1. Li3TaNb2Co3Al3 [Cc]: r²SCAN volume of the conventional unit cell 644.2 Å³, number of atoms in the cell 48
2. Sr2PdSe [R-3m]: r²SCAN volume of the conventional unit cell (hexagonal axes, 12 atoms) 365.0 Å³, volume per atom 30.42 Å³
3. orthorhombic perovskite neodymium scandate: revPBE+D3 volume of the conventional unit cell (Z = 4) 259.2 Å³, volume per atom 12.96 Å³
4. coesite (silica): non-SCC DFTB (tight binding) volume of the conventional unit cell (Z = 16) 528.7 Å³
5. Cs4AsI [R-3m]: PBEsol volume of the conventional unit cell (hexagonal axes) 1007 Å³, number of atoms in the cell 18
6. Ba3TiTa4O15 [P4/mbm]: r²SCAN volume of the conventional unit cell 626.5 Å³, number of atoms in the cell 46
7. NaBa8Al12SbO24 [Pm-3m]: r²SCAN volume of the conventional unit cell 903.0 Å³, number of atoms in the cell 46
8. ZrIrCuAl [F-43m]: mBEEF volume of the conventional unit cell 244.1 Å³, number of formula units Z 4
9. SnGeO3 [C2/m]: r²SCAN+rVV10 volume of the conventional unit cell (Z = 4) 269.9 Å³, volume per atom 13.49 Å³
10. CaLaY2Te4 [P2/m]: r²SCAN volume of the conventional unit cell (Z = 1) 249.3 Å³, volume per atom 31.16 Å³
11. As4P3Br3 [Cm]: PET-MAD-S 1.6+D3(BJ) (machine-learned potential) volume of the conventional unit cell (Z = 2) 520.1 Å³
12. SrBi2HfO6 [R3]: r²SCAN volume of the conventional unit cell (hexagonal axes) 469.3 Å³, number of formula units Z 3, volume per atom 15.64 Å³